First-principles data

formula  symmetry  theory  remark  result
Cs₂CO₃  P2₁/c  MACE-MPA-0 (a learned potential that was trained on PBE), at its own relaxed structure and not DFT's  -  unit cell volume 552.7 Å³; number of formula units Z 4; volume per atom 23.03 Å³
Li4BN2Cl  P4/mmm  GGA-PBEsol  -  unit cell volume 136.9 Å³; number of formula units Z 1
BPS₄  I4̄  GGA-PBEsol  -  unit cell volume 222.2 Å³; number of atoms in the cell 12
Co₂MnGe  Fm3̄m  SevenNet-l3i5 (machine-learned potential)  -  unit cell volume (16 atoms) 188.6 Å³; volume per atom 11.79 Å³
Sc₂FeCo₃  R3̄m  DFT-LDA  doubtful  unit cell volume (hexagonal axes, Z = 3) 224.8 Å³
Rb₂Mn₃Te₄  Ccce  r²SCAN+rVV10  -  unit cell volume 1181 Å³; number of formula units Z 4
NbAlN  P4/nmm  r²SCAN+rVV10  -  unit cell volume (Z = 2) 73.82 Å³
NiAs-type CrSb  -  MACE-MPA-0 (machine-learned potential)  -  unit cell volume (Z = 2) 84.92 Å³; volume per atom 21.23 Å³